According to r2SCAN+rVV10, Fr2SeCl4 (space group I4/mmm) has an enthalpy of formation of -1.5 eV atom⁻¹.

At the r2SCAN+rVV10 and r2SCAN level, GeO2N (space group Pm) shows an elastic modulus c44 of 5.9 GPa, an elastic modulus c55 of 10.8 GPa, an elastic modulus c66 of 14.3 GPa, an elastic modulus c15 of 1.4 GPa, an elastic modulus c25 of 3.3 GPa and an elastic modulus c35 of -2.2 GPa.

According to DFT (LDA), SrHfGe2O6 (space group F-43m) has a volume per atom of 12 Å³ per atom.

At the DFT (r2SCAN) level, Sr2Bi2O7 (strontium bismuth oxide) (space group Imma) (300 K) shows a median mean free path of heat-carrying phonons of 30 nm, a thermal-conductivity-weighted median phonon group velocity of 2.6 km s⁻¹ and a κ-weighted median phonon relaxation time of 11 ps.

According to DFT (r2SCAN), HfPtAl (space group P-62c) (remark: metallic, and in good metals electrons carry most of the heat) has a bulk-to-shear modulus ratio of 2.75, a speed of longitudinal sound waves of 4.52 km s⁻¹, a transverse acoustic velocity of 2.24 km s⁻¹, a mean acoustic wave velocity of 2.51 km s⁻¹, a θ_Debye of 288 K and a κ_min of 0.75 W/m-K.

According to DFT (r2SCAN), Sr2Pb2HoCu3O8 (space group P21/c) has a bulk-to-shear modulus ratio of 2.29, a speed of longitudinal sound waves of 4.62 km s⁻¹, a transverse acoustic velocity of 2.43 km s⁻¹, a mean acoustic wave velocity of 2.71 km s⁻¹, a θ_Debye of 333 K and a κ_min of 0.90 W/m-K.

According to optPBE-vdW, MoSnSSe3 (space group Cm) (lattice fixed to that of HfSnSSe3) has a density of states N(E) averaged over approximately E_F ± 0.2 eV of 0.449 states/eV per atom.

According to hybrid DFT (HSE06), LiCuFeO4 (lithium copper iron oxide) (space group Imma) has a computed direct band gap of 2.47 eV.

At the HSE06 with r2SCAN's spin-orbit shift level, the WTeSe/WSSe vdW heterojunction shows a computed energy gap of the bottom layer of 1.90 eV and a computed energy gap of the top layer of 1.49 eV.

According to PBEsol+DMFT, NbC (niobium carbide) (space group Cmcm) (lattice fixed to that of NbB) has a max. long-lived d moment (PM state) of 0.030 μ_B, a maximum instantaneous local moment of a d shell of 1.662 μ_B and a QP mass enhancement of 1.056.

According to r2SCAN+U, a random alloy of LuV0.5Fe0.5O3 (space group Pnma) has a mean nearest-neighbour V–O distance of 2.01 Å and a mean nearest-neighbour Fe–O distance of 2.02 Å.

At the DFT (r2SCAN) level, BaMgPt2O6 (barium magnesium platinum oxide) (space group Cmcm) shows a rigidity modulus of 41 GPa and a Young's modulus of 108 GPa.